Calculated properties

1. nickel monoaluminide (110) (Pm-3m) on a lanthanum yttrium oxide (001) (Pnma) substrate: r2SCAN+rVV10 shortest distance across the interface 1.82 Å, interface dipole potential step ΔV 2.15 eV